Computed values

Task: estimate the rev-vdW-DF2 result for BaO (P4/nmm, No. 129).
Answer: volume of the conventional unit cell 80.21 Å³ and number of atoms in the cell 4

Q: What does r2SCAN give for Ta2S5 (C2/m)?
A: The volume of the conventional unit cell is 634.5 Å³, the number of atoms in the cell is 28 and the volume per atom is 22.66 Å³.

Q: What does GFN1-xTB (tight binding) give for Al5As4P (I-4, No. 82)?
A: The volume of the conventional unit cell (20 atoms) is 430.7 Å³.

Task: estimate the PBEsol result for Nb3HfC2P2 (P3m1, No. 156).
Answer: volume of the conventional unit cell (8 atoms) 109.0 Å³

Q: What does r2SCAN+rVV10 give for CuTe2I (P21/c, No. 14)?
A: The volume of the conventional unit cell (Z = 4) is 501.6 Å³.

Q: What does HSE06 give for LaLuO3 (C2/m)?
A: The volume of the conventional unit cell is 294.4 Å³ and the number of atoms in the cell is 20.

Q: What does HSE06 give for LiNaS (F-43m, No. 216)?
A: The volume of the conventional unit cell (Z = 4) is 234.5 Å³ and the volume per atom is 19.54 Å³.

Task: estimate the r2SCAN result for Sn4Cu (Ccce, No. 68).
Answer: volume of the conventional unit cell 479.4 Å³, number of atoms in the cell 20 and volume per atom 23.97 Å³

Task: estimate the PBEsol result for RhMo2Nb (Ama2, No. 40).
Answer: volume of the conventional unit cell 248.0 Å³ and number of atoms in the cell 16

Q: What does PBEsol give for Ca3SSe2 (Immm, No. 71)?
A: The volume of the conventional unit cell (Z = 2) is 292.4 Å³.

Task: estimate the HSE06 result for Cs2InAlO4 (C2221).
Answer: volume of the conventional unit cell (32 atoms) 617.6 Å³ and volume per atom 19.30 Å³

Task: estimate the r2SCAN+rVV10 result for Sb4Te3 (R-3m).
Answer: volume of the conventional unit cell (hexagonal axes) 678.7 Å³ and number of atoms in the cell 21

Task: estimate the r2SCAN result for MoTiCN (P4/mmm, No. 123).
Answer: volume of the conventional unit cell (4 atoms) 40.09 Å³

Task: estimate the PBE result for Sc2VCrC4 (Pmmn).
Answer: volume of the conventional unit cell (Z = 2) 168.6 Å³

Q: What does r2SCAN+rVV10 give for ThCu2Tl2Te4 (C2/m, No. 12)?
A: The volume of the conventional unit cell is 537.3 Å³, the number of formula units Z is 2 and the volume per atom is 29.85 Å³.

Q: What does r2SCAN give for NaLiAgAs (F-43m)?
A: The volume of the conventional unit cell is 278.7 Å³, the number of formula units Z is 4 and the volume per atom is 17.42 Å³.

Q: What does SevenNet-0 (machine-learned potential) give for Pt5Re3 (Cmmm, No. 65)?
A: The volume of the conventional unit cell (Z = 2) is 241.5 Å³ and the volume per atom is 15.10 Å³.

Q: What does PBEsol give for ZnSr2Ba (P4mm, No. 99)?
A: The volume of the conventional unit cell (Z = 1) is 165.2 Å³.

Task: estimate the r2SCAN result for Sc2Sr2O5 (P4/mmm, No. 123).
Answer: volume of the conventional unit cell 129.9 Å³ and number of atoms in the cell 9

Task: estimate the PBEsol result for V2ZrHfN4 (R3m, No. 160).
Answer: volume of the conventional unit cell (hexagonal axes) 240.3 Å³ and number of formula units Z 3

Q: What does r2SCAN-L give for Al2IrNb (P4/mmm, No. 123)?
A: The volume of the conventional unit cell (Z = 1) is 60.29 Å³.

Task: estimate the r2SCAN+rVV10 result for CsO8 (Immm, No. 71).
Answer: volume of the conventional unit cell (18 atoms) 269.6 Å³

Q: What does r2SCAN give for Al2ScLaO6 (I-42m, No. 121)?
A: The volume of the conventional unit cell (Z = 2) is 203.5 Å³.

Task: estimate the PBE result for GaTlMg10 (C2, No. 5).
Answer: volume of the conventional unit cell 539.0 Å³, number of formula units Z 2 and volume per atom 22.46 Å³